Calculated properties

formula  space group  method  remark  result
MoReS2Se2  P3m1  PBE+D3(BJ)  -  cell volume 109.0 Å³; number of formula units Z 1
rhombohedral TiVMo₂O₆  R3, No. 146  r2SCAN+D3(BJ)-ATM  doubtful  conventional cell volume (hexagonal axes) 320.0 Å³; number of formula units Z 3